La₂Cu₄Ga₃Al in P-4m2; DFT-r2SCAN; field gradient Vzz (La) 5.97 ×10²¹ V/m²; field gradient's asymmetry (La) 0.27; quadrupole coupling size (La) 29.8 MHz; highest NQR line (La) 6.33 MHz; field gradient Vzz (Al) -1.63 ×10²¹ V/m²; field gradient's asymmetry (Al) 0.00
α-BaZn₂As₂; DFT-r2SCAN; field gradient Vzz (Ba) -4.59 ×10²¹ V/m²; field gradient's asymmetry (Ba) 0.52; quadrupole coupling size (Ba) 26.2 MHz; highest NQR line (Ba) 13.7 MHz
La2RhGa3 in Fmmm; DFT-r2SCAN; field gradient Vzz (Rh) 14.8 ×10²¹ V/m²; field gradient's asymmetry (Rh) 0.04
MgBi₂ in I4/mmm; r2SCAN+rVV10; field gradient Vzz (Mg) 0.29 ×10²¹ V/m²; field gradient's asymmetry (Mg) 0.00; quadrupole coupling size (Mg) 1.40 MHz; highest NQR line (Mg) 0.420 MHz; field gradient Vzz (Bi) 30.1 ×10²¹ V/m²; field gradient's asymmetry (Bi) 0.00
La₆Bi₃SbSe₂ in C2/m; r2SCAN+rVV10; field gradient Vzz (Sb) -2.16 ×10²¹ V/m²; field gradient's asymmetry (Sb) 0.13; quadrupole coupling size (Sb) 28.4 MHz; highest NQR line (Sb) 8.48 MHz; field gradient Vzz (Se) -1.42 ×10²¹ V/m²; field gradient's asymmetry (Se) 0.08
K₂TcF₆ in P-3m1; DFT-r2SCAN; field gradient Vzz (K) -0.47 ×10²¹ V/m²; field gradient's asymmetry (K) 0.00; quadrupole coupling size (K) 0.691 MHz; highest NQR line (K) 0.345 MHz; field gradient Vzz (Tc) 2.28 ×10²¹ V/m²; field gradient's asymmetry (Tc) 0.00
CuIrTe4 in C2/m; r2SCAN+rVV10; field gradient Vzz (Cu) -3.75 ×10²¹ V/m²; field gradient's asymmetry (Cu) 0.07; quadrupole coupling size (Cu) 20.0 MHz; highest NQR line (Cu) 9.99 MHz
Ta2FeRh in P4/mmm; DFT-r2SCAN; field gradient Vzz (Ta) 2.27 ×10²¹ V/m²; field gradient's asymmetry (Ta) 0.00; quadrupole coupling size (Ta) 174 MHz; highest NQR line (Ta) 37.3 MHz; field gradient Vzz (Fe) 3.00 ×10²¹ V/m²; field gradient's asymmetry (Fe) 0.00